First-principles data

When Cd vacancy in Mg6CdZnO8 in P4/mmm (in the growth that favours it most) is calculated with r2SCAN with HSE06 band edges (remark: further charges may be stable), the formation energy with Fermi level in mid gap is -0.74 eV.